{"formula": "MgZnO2", "sg": "R-3m", "xc": "DFT-LDA", "volume of the conventional unit cell (hexagonal axes) [Å³]": 110.5, "number of formula units Z": 3}
{"formula": "BiZnIn2O6", "sg": "R3, #146", "xc": "r2SCAN meta-GGA", "volume of the conventional unit cell (hexagonal axes, Z = 3) [Å³]": 385.2}
{"formula": "Na5Al4F17", "sg": "Imm2, #44", "xc": "r2SCAN meta-GGA", "volume of the conventional unit cell [Å³]": 623.5, "number of formula units Z": 2, "volume per atom [Å³]": 11.99}
{"formula": "β-Mn2V2O7", "xc": "DFT (PBE)", "volume of the conventional unit cell (22 atoms) [Å³]": 277.9}
{"formula": "Cr2Te2I", "sg": "Pnma", "xc": "r2SCAN+rVV10", "volume of the conventional unit cell (Z = 4) [Å³]": 531.6}
{"formula": "Cd2SSe", "sg": "R-3m, #166", "xc": "DFT (PBEsol)", "volume of the conventional unit cell (hexagonal axes) [Å³]": 504.9, "number of formula units Z": 6, "volume per atom [Å³]": 21.04}
{"formula": "MgScRhPt", "sg": "P42/mmc, #131", "xc": "r2SCAN meta-GGA", "volume of the conventional unit cell (Z = 2) [Å³]": 128.0}
{"formula": "LuInGa2N4", "sg": "P3m1", "xc": "mBEEF", "volume of the conventional unit cell (Z = 1) [Å³]": 110.0}
{"formula": "LaYCuO4", "sg": "Aem2, #39", "xc": "MACE-MPA-0 (machine-learned potential)", "volume of the conventional unit cell [Å³]": 373.1, "number of atoms in the cell": 28}
{"formula": "Bi2Se2Te", "sg": "Cm, #8", "xc": "vdW-DF3-opt1", "volume of the conventional unit cell [Å³]": 301.1, "number of atoms in the cell": 10, "volume per atom [Å³]": 30.11}
{"formula": "ordered CaS0.5Te0.5", "sg": "P4/mmm, #123", "xc": "r2SCAN+rVV10", "volume of the conventional unit cell [Å³]": 111.2, "number of atoms in the cell": 4, "volume per atom [Å³]": 27.80}
{"formula": "BaH4O2BrCl", "sg": "Cm, #8", "xc": "MS1", "volume of the conventional unit cell (18 atoms) [Å³]": 420.5, "volume per atom [Å³]": 23.36}
{"formula": "In2GaAlAs4", "sg": "Pmm2, #25", "xc": "PET-MAD-S 1.6 (machine-learned potential)", "volume of the conventional unit cell [Å³]": 204.3, "number of atoms in the cell": 8}
{"formula": "TiSiC2", "sg": "P63mc, #186", "xc": "WC", "volume of the conventional unit cell (8 atoms) [Å³]": 94.14}
{"formula": "CdSnWO6", "sg": "P42nm, #102", "xc": "r2SCAN meta-GGA", "volume of the conventional unit cell (Z = 2) [Å³]": 223.0, "volume per atom [Å³]": 12.39}
{"formula": "AlB2Sb3", "sg": "P-3m1, #164", "xc": "PBE+D3(BJ)", "volume of the conventional unit cell (Z = 2) [Å³]": 245.5, "volume per atom [Å³]": 20.46}
{"formula": "AgZn2Al", "sg": "Pmm2, #25", "xc": "r2SCAN meta-GGA", "volume of the conventional unit cell [Å³]": 61.36, "number of formula units Z": 1}
{"formula": "NaLi2MoO3F3", "sg": "R3, #146", "xc": "DFT (PBEsol)", "volume of the conventional unit cell (hexagonal axes) [Å³]": 336.6, "number of atoms in the cell": 30, "volume per atom [Å³]": 11.22}
{"formula": "defect chalcopyrite CdIn2Te4", "xc": "PBE+D3(BJ)", "volume of the conventional unit cell [Å³]": 492.8, "number of atoms in the cell": 14, "volume per atom [Å³]": 35.20}
{"formula": "YSc2InN4", "sg": "P2/m, #10", "xc": "MACE-MPA-0 (machine-learned potential)", "volume of the conventional unit cell (8 atoms) [Å³]": 101.0}
{"formula": "YVN2", "sg": "R-3m, #166", "xc": "BLYP", "volume of the conventional unit cell (hexagonal axes, Z = 3) [Å³]": 140.4, "volume per atom [Å³]": 11.70}
{"formula": "PbZrO4", "sg": "P2/c, #13", "xc": "r2SCAN+rVV10", "volume of the conventional unit cell (Z = 2) [Å³]": 156.4, "volume per atom [Å³]": 13.03}
{"formula": "ordered K0.5Na0.5", "sg": "Pm-3m, #221", "xc": "DFT (PBE)", "volume of the conventional unit cell [Å³]": 107.3, "number of atoms in the cell": 2}
{"formula": "ScHfSi2", "sg": "Amm2", "xc": "r2SCAN meta-GGA", "volume of the conventional unit cell (Z = 2) [Å³]": 139.0, "volume per atom [Å³]": 17.38}
{"formula": "Sr2IrGa2", "sg": "C2/m, #12", "xc": "PET-OMat-S (machine-learned potential)", "volume of the conventional unit cell (20 atoms) [Å³]": 526.2}
{"formula": "RbCO2Cl", "sg": "C2/m", "xc": "HSE06 hybrid DFT", "volume of the conventional unit cell [Å³]": 277.8, "number of formula units Z": 2, "volume per atom [Å³]": 27.78}
{"formula": "Ba2SrGaO", "sg": "P4/mmm, #123", "xc": "r2SCAN meta-GGA", "volume of the conventional unit cell (Z = 1) [Å³]": 151.7}
{"formula": "In", "sg": "I41/amd, #141", "xc": "DFT-LDA", "volume of the conventional unit cell [Å³]": 102.3, "number of atoms in the cell": 4}
{"formula": "Ta4W", "sg": "I4/m", "xc": "GAM", "volume of the conventional unit cell [Å³]": 178.0, "number of formula units Z": 2}
{"formula": "ReGe53", "sg": "F-43m, #216", "xc": "r2SCAN meta-GGA", "volume of the conventional unit cell [Å³]": 4936, "number of formula units Z": 4}
{"formula": "BiSbI6", "sg": "C2", "xc": "r2SCAN+rVV10", "volume of the conventional unit cell (16 atoms) [Å³]": 677.1}
{"formula": "Sr2LaRuO6", "sg": "R-3, #148", "xc": "MACE-MPA-0 (machine-learned potential)", "remark": "not the ground state", "volume of the conventional unit cell (hexagonal axes, Z = 3) [Å³]": 453.6, "volume per atom [Å³]": 15.12}